ZnV4Se8 (F-43m), temperature: 300
functional: Boltzmann equation in r2SCAN
average phonon broadening relative to mode frequency at room temperature from the BTE with the r2SCAN functional: 0.97 %
off-diagonal share of the lattice thermal conductivity at room temperature from r2SCAN Boltzmann transport: 1.56 %

Pr<sub>2</sub>InH<sub>2</sub>(105) surface (I4/mmm, tetragonal)
functional: r2SCAN meta-GGA
electron work function: 3.22 eV